CaPb2Br2Cl4 (space group Cm, No. 8); r2SCAN+rVV10; average Br nearest-neighbor distance: 2.911 Å; average Cl nearest-neighbor distance: 2.774 Å
orthorhombic SrCuO2, tin substituting for copper (SnCu), sublattice concentration 1/8; DFT (PBEsol); electronic density of states near the Fermi level (within about 0.4 eV): 0.235 states/eV per atom